Crystal; Symmetry; Theory; Remark; Result
TiNbSi4; #22; SevenNet-0 (machine-learned potential); -; cell volume (Z = 4) 349.4 Å³
SrCu2Sn2Bi4; P4/mmm; DFT-r2SCAN; -; "unit-cell volume 254.2 Å³; number of atoms in the cell 9; volume per atom 28.25 Å³"
BaCa2Mg; #99; DFT-r2SCAN; -; "unit-cell volume 169.9 Å³; number of atoms in the cell 4"
CaNiAl5; P4/mmm; DFT-r2SCAN; -; "volume of the unit cell 120.8 Å³; number of formula units Z 1"
CsAsH2; #8; DFT-PBEsol; -; cell volume V (8 atoms) 201.5 Å³
antifluorite magnesium germanide; #225; r²SCAN+rVV10; -; "volume of the conventional unit cell 256.3 Å³; number of atoms in the cell 12"
Er2Te4SO14; #2; DFT-r2SCAN; -; "volume of the conventional unit cell (Z = 2) 595.6 Å³; volume per atom 14.18 Å³"
GdScS3; Pnma; PBE0; -; "unit-cell volume 430.4 Å³; number of formula units Z 4; volume per atom 21.52 Å³"
InTe; C2/m; rVV10; -; "cell volume V (Z = 12) 875.0 Å³; volume per atom 36.46 Å³"
In2GaAlSe6; #187; SevenNet-l3i5 (machine-learned potential); -; "volume of the unit cell 256.1 Å³; number of formula units Z 1"
Co2Sn3Te3; #148; DFT-r2SCAN; -; unit cell volume (hexagonal axes, 96 atoms) 2288 Å³
Ba3Lu2OsO9; #164; DFT-r2SCAN; -; unit cell volume (Z = 1) 222.8 Å³
BaCa2Zn11; #71; DFT-PBEsol; -; "unit cell volume 515.1 Å³; number of formula units Z 2"
La2FeS4; P-1; r²SCAN+rVV10; -; "unit cell volume 1665 Å³; number of formula units Z 10; volume per atom 23.78 Å³"
ordered Hf0.5Zr0.5SnSe4; #2; rVV10; doubtful: it relaxed to a cell whose proportions differ from the given one's by over 8%; "volume of the unit cell 325.3 Å³; number of atoms in the cell 12; volume per atom 27.11 Å³"
BaRh3Sn2; P6/mmm; PET-OMAD-S (machine-learned potential); -; volume of the conventional unit cell (Z = 1) 123.6 Å³
EuPdRuGe2; #119; DFT-r2SCAN; -; volume of the unit cell (10 atoms) 186.1 Å³
Li2TeF6; P312; SevenNet-0 (machine-learned potential); -; "volume of the unit cell 114.3 Å³; number of atoms in the cell 9"
Cu3Ag3Sn2Sb2; #6; PET-OMat-S (machine-learned potential); -; "unit-cell volume 200.1 Å³; number of atoms in the cell 10"
VSnO4; Cmmm; DFT-r2SCAN; -; unit cell volume (Z = 2) 131.1 Å³
CdZn2Se3; #156; Stillinger-Weber (force field); -; "unit cell volume 291.6 Å³; number of formula units Z 2; volume per atom 24.30 Å³"
Mg2SiO4 (magnesium orthosilicate); #36; DFT (LDA); -; "cell volume V 238.0 Å³; number of atoms in the cell 28; volume per atom 8.501 Å³"
Ba3MgNb2O9; P-3m1; DFT-PBEsol; -; "volume of the conventional unit cell 202.7 Å³; number of atoms in the cell 15"
Hf3ZrTi4As4; #38; PET-OMAD-S (machine-learned potential); -; "unit cell volume 406.7 Å³; number of formula units Z 2"